formula & space group & system & theory & remark & result \\
\hline
trigonal zirconium phosphite & P$\bar{3}$ & - & r²SCAN+rVV10 shifted to the HSE06 gap & - & E$_{onset}$ (direct absorption, α = 1/μm) 6.60 eV; computed optical absorption onset relative to E$_g$ 0.38 eV; E$_{onset}$ (direct absorption, α = 10/μm) 6.87 eV; linear absorption coefficient (direct transitions, 589 nm) 0.00 per μm; ideal PCE at 0.5 μm absorber thickness (direct transitions only) 0.0 % \\
monoclinic BaSF & C2/m & - & r²SCAN shifted to the HSE06 gap & - & E$_{onset}$ (direct absorption, α = 1/μm) 3.80 eV; computed optical absorption onset relative to E$_g$ 0.15 eV; E$_{onset}$ (direct absorption, α = 10/μm) 5.68 eV; linear absorption coefficient (direct transitions, 589 nm) 0.00 per μm; ideal PCE at 0.5 μm absorber thickness (direct transitions only) 0.3 % \\
orthorhombic MnNiSn & Cmcm & - & r2SCAN & - & volume per atom 15.4 Å^3/atom \\
rhombohedral LiPdF$_6$ & R$\bar{3}$ & - & r2SCAN & - & σ$_{abs}$/V for a small spherical nanoparticle in water at λ = 400–700 nm 5.0 μm²/μm³; σ$_{abs}$/V for a small spherical nanoparticle in water at λ = 700–1350 nm 5.1 μm²/μm³ \\
monoclinic Pd$_3$PtNi$_6$ & Cm & Cm ordering, 36% unlike pairs & PET-OMat-S (machine-learned potential) & - & volume per atom 12.8 Å^3/atom \\
interface between NiAl(110) and rock salt-type KBr(110) & - & - & r²SCAN+rVV10 & this method failed a lab check: a work of adhesion's change between two substrates & W$_{sep}$ 0.330 J/m^2; interfacial work of adhesion (bounded above by 2γ of the metal) 0.331 J/m^2; Young contact angle θ$_Y$ 147 deg \\
bixbyite indium oxide & Ia$\bar{3}$ & Ge-on-In substitution next to a Ti-on-In substitution (Ge$_{\mathrm{In}}$–Ti$_{\mathrm{In}}$) & PBE0 & - & pairing energy for (Ge$_{\mathrm{In}}$-Ti$_{\mathrm{In}}$)$^{+2}$ from Ge$_{\mathrm{In}}^{+1}$ + Ti$_{\mathrm{In}}^{+1}$ (positive if bound) -0.32 eV \\
monoclinic C$_{13}$H$_9$ClF$_5$N & Pc & - & r²SCAN+rVV10 & - & volume per atom 10.9 Å^3/atom \\
monoclinic CrCl$_2$F & C2/m & - & r²SCAN+rVV10 & - & E$_{form}$ -2.04 eV/atom \\
rhombohedral strontium fluoroiodide & R$\bar{3}$m & - & vdW-DF-cx & - & energy barrier for interlayer sliding 0.95 meV Å⁻²; interlayer slip barrier (harder-to-shear interface if there are two) 0.95 meV Å⁻² \\
monoclinic CaLa$_2$IrO$_6$ & P2$_1$/c & - & r2SCAN & - & 5d-projected electron count per La site in the occupied bands 1.2; occupied La 5d band centre relative to the VBM -4.05 eV; 4f-projected electron count per La site in the occupied bands 0.2; occupied La 4f band centre relative to the VBM -2.99 eV; 5d-projected electron count per Ir site in the occupied bands 6.6; occupied Ir 5d band centre relative to the VBM -3.47 eV \\
rhombohedral Mg$_2$AsI & R$\bar{3}$m & - & r²SCAN + spin-orbit coupling & - & valence-band spin splitting Δ$_v$ 0.00 meV; valence-band spin-splitting coefficient α 0.00 eV Å; conduction band spin-splitting energy 0.00 meV; CB spin-splitting coefficient α 0.00 eV Å \\
MnTi(PO4)2 & P21/m & at 600 K & r²SCAN+U & - & phonon frequency at which cumulative κ$_{lat}$ reaches 50% of the total 63 cm-1; phonon frequency at which cumulative κ$_{lat}$ reaches 90% of the total 271 cm-1 \\
MnAgZn4 & P4/mmm & - & r2SCAN & - & 3d-projected electron count per Mn site in the occupied bands 5.8; centroid of the occupied Mn 3d PDOS (E$_F$ = 0) -3.18 eV; 4d-projected electron count per Ag site in the occupied bands 9.9; centroid of the occupied Ag 4d PDOS (E$_F$ = 0) -5.47 eV; 3d-projected electron count per Zn site in the occupied bands 10; centroid of the occupied Zn 3d PDOS (E$_F$ = 0) -7.86 eV \\
tetragonal Ti$_2$TaBi & P4/mmm & - & r2SCAN & - & mean imaginary part of the interband dielectric function from 800 to 2500 nm 32 \\
monoclinic Mg$_2$Pd$_4$Zn$_3$ & C2/m & - & r2SCAN & - & reflectance at 450 nm 51 %; reflectance at 550 nm 68 %; reflectance at 633 nm 74 %; reflectance at 650 nm 75 % \\
rhombohedral BaNiMo$_2$O$_8$ & R$\bar{3}$ & - & r²SCAN+U & - & u$_{rms}$ of O along c at 298 K 0.121 Å; 298 K rms displacement ⟨u_⊥c²⟩^(1/2) of oxygen atoms 0.110 Å \\
tetragonal CuMg$_2$InSe$_4$ & I$\bar{4}$2m & bands: hse06, direction: fastest, kelvin: 300, field: 100, length: 50 & ensemble Monte Carlo (on r²SCAN's valleys corrected by HSE06) & - & peak drift velocity v$_p$ of electrons 1.67 10⁷ cm/s; electric field to reach 90% of the maximum electron drift velocity 26 kV/cm; field strength at which the electron drift velocity v$_d$ peaks 35 kV/cm; drop in electron drift velocity from its peak to its value at twice the peak field 27 %; electron drift velocity under an applied field of 100 kV/cm 1.00 10⁷ cm/s; average energy per electron in an electric field of 100 kV/cm 0.638 eV \\
monoclinic Zr$_4$Mn$_2$In$_5$ & P2/m & - & r2SCAN & - & modulus of rigidity (G) 52.5 GPa; elastic modulus (E) 131 GPa; Poisson's coefficient ν 0.25; crystal density 7.48 g/cc; bulk modulus (K) 86.7 GPa; elastic anisotropy (universal index) 0.33 \\
a-W–Pt–P (74 at.% W, 8 at.% Pt and 18 at.% P) & - & - & r2SCAN & a learned potential made the glass & phonon heat capacity C$_v$(100 K) in the harmonic approximation 0.103 kJ/(kg K); phonon heat capacity C$_v$(150 K) in the harmonic approximation 0.125 kJ/(kg K); phonon heat capacity C$_v$(200 K) in the harmonic approximation 0.137 kJ/(kg K); phonon heat capacity C$_v$(250 K) in the harmonic approximation 0.144 kJ/(kg K); phonon heat capacity C$_v$(300 K) in the harmonic approximation 0.148 kJ/(kg K); phonon heat capacity C$_v$(400 K) in the harmonic approximation 0.152 kJ/(kg K) \\
RbPaS3 & Pm-3m & Rb vacancy & r²SCAN+rVV10 with HSE06 band edges & further charges may be stable & (+1/-1) thermodynamic transition level above the valence band edge 0.03 eV; (+1/-1) thermodynamic transition level below the conduction band edge 2.10 eV \\
orthorhombic CaPt$_3$Al$_5$ & Pnma & - & r2SCAN & - & electronic density of states N(E$_F$) with SO coupling 0.33 per eV per atom; atomisation energy per atom including spin-orbit effects 4.97 eV/atom \\
In8PAs3Sb4 & Cm & Te substituting for Sb (site 2 of 4), 1 in 12 & HSE06 & - & computed energy gap between occupied and unoccupied states 0.000 eV \\
orthorhombic V$_3$GeC(130) & Cmcm & outermost layer Ge, subsurface 3 V & r2SCAN & - & Δz of surface Ge (positive away from the slab center) 0.11 Å \\
rhombohedral CuTaF$_6$ & R$\bar{3}$ & - & r2SCAN & - & electron Fröhlich coupling constant 6.03; mean LO phonon frequency ω$_{LO}$ 37 meV \\
chalcopyrite silver indium selenide & - & antisite In on the Se sublattice (In$_{\mathrm{Se}}$) & r²SCAN+rVV10 with HSE06 band edges & - & (+2/+1) thermodynamic transition level above the valence band edge 0.02 eV; (+2/+1) thermodynamic transition level below the conduction band edge 0.91 eV; (+1/0) thermodynamic transition level above the valence band edge 0.83 eV; (+1/0) thermodynamic transition level below the conduction band edge 0.10 eV \\
orthorhombic Y$_2$W$_2$O$_9$ & Pbcn & - & r²SCAN shifted to the HSE06 gap & - & E$_{onset}$ (direct absorption, α = 1/μm) 4.43 eV; computed optical absorption onset relative to E$_g$ 0.67 eV; E$_{onset}$ (direct absorption, α = 10/μm) 4.96 eV; linear absorption coefficient (direct transitions, 589 nm) 0.00 per μm; ideal PCE at 0.5 μm absorber thickness (direct transitions only) 0.0 % \\
orthorhombic La$_3$SeS$_2$ & Immm & - & r²SCAN+rVV10 & - & σ$_{abs}$/V for a small spherical nanoparticle in water at λ = 400–700 nm 44 μm²/μm³; σ$_{abs}$/V for a small spherical nanoparticle in water at λ = 700–1350 nm 13 μm²/μm³ \\
interface between Ca(001) and ThH2-type Pt$_2$Si(100) & - & - & r²SCAN+rVV10 & - & interface spacing 1.89 Å \\
orthorhombic KBi$_4$S$_6$ & Cmcm & - & r²SCAN+rVV10 & - & ⟨q$_{Bader}$⟩(K) 0.83 e; ⟨q$_{Bader}$⟩(Bi) 1.24 e; ⟨q$_{Bader}$⟩(S) -0.97 e \\
triclinic NaCu$_2$U$_2$S$_6$ & P$\bar{1}$ & - & r2SCAN & - & on-site magnetic moment m_Cu -0.06 μB; on-site magnetic moment m_U 1.60 μB \\
tetragonal BaAgGaSn$_2$ & I$\bar{4}$m2 & - & r2SCAN & - & optical dielectric constant (real part, 633 nm) 3.1; absorptive part ε$_2$ of the complex permittivity for 633 nm light 25 \\